Calculated properties

| Compound | Space group | System | Theory | Remark | Result |
|---|---|---|---|---|---|
| K$_{3}$PuF$_{6}$ | P2$_{1}$/c | - | r2SCAN meta-GGA | - | formation energy from the elements -3.42 eV atom⁻¹ |
| BaZrO$_{3}$ | R$\bar{3}$c | electrons | r2SCAN+SOC | - | peak relaxation-time-normalized power factor at room temperature with S at least 100 μV K⁻¹ in absolute value 13 ×10¹⁰ W/(m K² s); peak relaxation-time-normalized power factor at 600 K with S at least 100 μV K⁻¹ in absolute value 43 ×10¹⁰ W/(m K² s) |
| MgNbRhZn | F$\bar{4}$3m | - | r2SCAN meta-GGA | - | localized surface plasmon resonance quality factor −ε$_{1}$/ε$_{2}$ at 633 nm 0.17; solar-weighted absorptance of an optically thick sample 38 %; visible light transmittance of a 10 nm film 16 %; average interband dielectric loss factor ε″ over the 800–2500 nm band 33 |
| CaY$_{2}$Ti$_{2}$O$_{7}$ | Cm | double counting: following, bands: pbesol, kelvin: 600 | PBEsol+DMFT at 600 K | - | share of a single magnetic ion species in the poorer gap edge's states by dynamical mean field theory (DMFT) 83 % |
| SeF | P1 | - | r2SCAN+rVV10 shifted to the HSE06 gap | - | computed absorption onset energy minus bandgap 0.34 eV; photon energy at which the direct absorption coefficient reaches 10 μm⁻¹ 3.12 eV; direct-transition absorption coefficient α(589 nm) 0.00 per μm; theoretical maximum power conversion efficiency of a 0.5 μm thick solar cell from direct absorption 16.0 % |
| SrCaMo2O8 | I-4m2 | - | r2SCAN+SOC | - | r2SCAN+SOC band gap 4.28 eV |
| LaCuO$_{2}$(01$\bar{1}$2)/SrF$_{2}$(110) interface | - | - | r2SCAN+rVV10 | - | separation work 0.56 J/m2; shortest distance across the interface 2.44 Å; interfacial dipole energy 0.90 eV |
| chalcopyrite MgGeP$_{2}$ | - | aluminum on the germanium site, at the defect's most favorable μ limit | r2SCAN with HSE06 band edges | - | formation energy in the +1 charge state with the Fermi level at the valence band maximum 1.73 eV; formation energy in the 0 charge state with the Fermi level at the valence band maximum 1.45 eV; formation energy in the -1 charge state with the Fermi level at the valence band maximum 1.50 eV |
| non-crystalline Si–Al–Ca–O–N (26.8 at.% Si, 12.4 at.% Al, 2.1 at.% Ca, 28.2 at.% O and 30.6 at.% N) | - | - | r2SCAN+rVV10 | a learned potential made the glass; this method failed its lab check; its conductivities tend to be low | Allen-Feldman thermal conductivity at 100 K 0.478 W/(m·K); Allen-Feldman thermal conductivity at 150 K 0.748 W/(m·K); Allen-Feldman thermal conductivity at 200 K 0.951 W/(m·K); Allen-Feldman thermal conductivity at 250 K 1.10 W/(m·K); Allen-Feldman thermal conductivity at 400 K 1.37 W/(m·K); Allen-Feldman thermal conductivity at 500 K 1.46 W/(m·K) |
| La$_{2}$Ir$_{2}$Al | Immm | - | r2SCAN meta-GGA | - | plasma frequency ω$_{p}$ 3.47 eV; v$_{F}$,rms 4.03 ×10⁵ m/s; product of electrical resistivity ρ and carrier mean free path λ 18.5 ×10⁻¹⁶ Ω m²; lowest free-carrier plasma energy 2.65 eV; largest intraband plasma frequency 4.31 eV; resistivity × MFP along the best axis 13.5 ×10⁻¹⁶ Ω m² |
| NbPd$_{6}$Cu | Amm2 | - | r2SCAN meta-GGA | - | DOS near E$_{F}$ (about ±0.4 eV) 0.694 states/eV per atom |
| WSi$_{2}$(110)/LaRh$_{2}$(100) interface | - | - | r2SCAN+rVV10 | - | separation work 3.65 J/m2; shortest distance across the interface 2.23 Å; contact potential difference 0.34 eV |
| Ba$_{2}$LuIrO$_{6}$ | Fm$\bar{3}$m | (111)-oriented surface, terminated by half a plane of Lu, with BaO$_{3}$ beneath | r2SCAN meta-GGA | - | work function φ 1.79 eV |
| marcasite FeS2 | Pnnm | Br on S's site, in the growth that favours it most | r2SCAN with HSE06 band edges | - | formation energy (E$_{F}$ = E$_{g}$/2) 2.74 eV |
| GdRhTe | F-43m | - | HSE06 hybrid DFT | - | computed min. direct gap 0.98 eV |
| ordered Sn$_{0.5}$Ge$_{0.5}$Te | Pm | - | HSE06 hybrid DFT | - | computed min. direct gap 0.26 eV; computed electronic band gap E$_{g}$ with SOC included 0.13 eV |
| NaCeIn$_{2}$Br$_{6}$ | R3 | - | r2SCAN+U | - | electron effective mass for density of states calculations 25 m_e; effective conduction band density of states (300 K) 3.1e+21 cm^-3; ΔE to next CB (same spin) 0.00 eV; energy separation to the opposite-spin conduction band minimum 0.86 eV; valence band DOS mass 20 m_e; valence band effective density of states N$_{v}$ at room temperature 2.3e+21 cm^-3 |
| defect chalcopyrite ZnAl$_{2}$Te$_{4}$ | - | tellurium-site vacancy | r2SCAN+rVV10 with HSE06 band edges | further charges may be stable | zero-phonon transition energy for hole capture by the q = -2 defect 1.59 eV; E$_{rel}$ (h⁺ capture at q = -2) 0.38 eV; mean phonon energy of the q → q + 1 hole-capture transition with q = -2 24 meV; classical hole capture barrier (q = -2) 0.95 eV; PL peak position for radiative hole capture by the -2 charge state 1.21 eV; emission FWHM at room temperature for hole capture in charge state -2 0.34 eV |
| 2H-MoS$_{2}$ | P6$_{3}$/mmc | pair made of nitrogen on the sulfur site and oxygen on the sulfur site | HSE06 hybrid DFT | N_S–O_S(0) has its parts in two layers | (0/−1) acceptor level above the valence band 0.14 eV; (0/−1) acceptor level below the conduction band 1.30 eV |
| RbBr(100)/Ge(111) interface | - | - | r2SCAN+rVV10 | - | separation work 0.297 J/m2; shortest distance across the interface 2.56 Å; interfacial dipole energy -1.33 eV |
| Ba$_{3}$Mg$_{2}$Sn$_{9}$ | Immm | - | r2SCAN meta-GGA | - | Im ε$_{inter}$ at ħω = 0.5 eV 68; Im ε$_{inter}$ at ħω = 0.75 eV 31; Im ε$_{inter}$ at ħω = 1 eV 20; Im ε$_{inter}$ at ħω = 1.25 eV 21; Im ε$_{inter}$ at ħω = 1.5 eV 23; Im ε$_{inter}$ at ħω = 2 eV 22 |
| Fr$_{3}$BAsP | Cc | - | r2SCAN+rVV10 | - | zz component of the B electric-field-gradient tensor in its principal axis system -2.76 ×10²¹ V/m²; EFG asymmetry (B) 0.01; absolute value of eQV_zz/h at the boron nucleus 2.71 MHz; maximum boron nuclear quadrupole resonance (NQR) frequency 1.36 MHz; zz component of the As electric-field-gradient tensor in its principal axis system -2.00 ×10²¹ V/m²; EFG asymmetry (As) 0.85 |
| ordered Mg$_{0.4}$Zn$_{0.6}$Se$_{0.8}$Te$_{0.2}$ | Imm2 | at 6 GPa | r2SCAN meta-GGA | - | mean atomic volume 23.2 Å³/atom |
| NaMg2AlS4 | I-42m | (100) surface, 12.0 Å film | WC | - | surface ionization energy 5.76 eV |
| Mn$_{2}$As | P4/nmm | - | r2SCAN meta-GGA | - | rigidity modulus 32 GPa; elastic modulus (E) 83 GPa |
| VOF$_{3}$ | P2$_{1}$/c | evaluated at temperature T = 300 K | r2SCAN+rVV10 | - | lattice contribution to the thermal conductivity parallel to a 3.3 W/(m·K) |
| CrHf2NbN4 | I-4m2 | on the lattice of CrTi2NbN4 | DFT (PBEsol) | - | DOS near E$_{F}$ (about ±0.2 eV) 0.432 states/eV per atom; spin polarisation near the Fermi level 18.20 %; maximum site-projected spin moment 2.199 Bohr magnetons |
| TiPdAgIn | F$\bar{4}$3m | - | r2SCAN meta-GGA | - | average Bader volume per Ti atom 11.1 Å3; average Bader volume per Pd atom 20.7 Å3; average Bader volume per Ag atom 19.0 Å3; average Bader volume per In atom 17.6 Å3 |
| SrIrSi | P2$_{1}$3 | - | r2SCAN meta-GGA | - | number of electrons in occupied 5d states per Ir atom 8.4; iridium 5d band centre (filled states only, Fermi level at zero) -2.57 eV; number of electrons in occupied 3p states per Si atom 3.1; silicon 3p band centre (filled states only, Fermi level at zero) -3.16 eV |
| CoRuAl$_{2}$ | P4/mmm | - | r2SCAN meta-GGA | - | formation energy from the elements -0.63 eV atom⁻¹ |
| Mn$_{2}$IrS$_{6}$ | P$\bar{1}$ | - | r2SCAN+rVV10 | - | stiffness coefficient c$_{44}$ 34.0 GPa; stiffness coefficient c$_{55}$ 41.6 GPa; stiffness coefficient c$_{66}$ 21.6 GPa; stiffness coefficient c$_{14}$ 10.7 GPa; stiffness coefficient c$_{15}$ -0.1 GPa; stiffness coefficient c$_{16}$ 0.1 GPa |
| ordered CsCeSe$_{1.5}$S$_{0.5}$ | P3m1 | - | r2SCAN+rVV10 | - | band center ε_4p − E$_{VBM}$ of occupied Se states -2.59 eV; number of electrons in occupied 3p states per S atom 4.9; band center ε_3p − E$_{VBM}$ of occupied S states -2.94 eV |